DFT results

[r2SCAN] HfAlC2 [P4/mmm]: cell volume V (Z = 1) = 45.69 Å³
[HSE06] TiNbBi [P4/nmm]: cell volume (Z = 2) = 116.2 Å³, volume per atom = 19.36 Å³
[r2SCAN] NaSi6 [Cmcm]: unit cell volume = 532.9 Å³, number of atoms in the cell = 28
[r2SCAN] Fe6NO [R-3] (remark: doubtful): unit-cell volume (hexagonal axes) = 262.1 Å³, number of atoms in the cell = 24
[HSE06] Tl2HSI [P4mm]: unit cell volume = 157.6 Å³, number of atoms in the cell = 5, volume per atom = 31.51 Å³
[PBEsol] sodium tantalum fluoride (NaTaF6) [#225]: unit cell volume (32 atoms) = 600.2 Å³
[PET-OMat-S (machine-learned potential)] AuCu3-type Ga3Sc: cell volume = 70.13 Å³, number of formula units Z = 1, volume per atom = 17.53 Å³
[r2SCAN] intermetallic MgAu6In [#139]: unit cell volume (16 atoms) = 290.7 Å³
[WC] intermetallic NbAuAl [#194]: unit cell volume = 98.97 Å³, number of formula units Z = 2, volume per atom = 16.50 Å³
[r²SCAN+rVV10] C9H12N2O5 [#5]: unit cell volume = 950.9 Å³, number of formula units Z = 4
[WC] γ-Sn3N4: unit cell volume (56 atoms) = 735.7 Å³
[r²SCAN+rVV10] antifluorite Li2Te [Fm-3m]: volume of the unit cell (Z = 4) = 272.2 Å³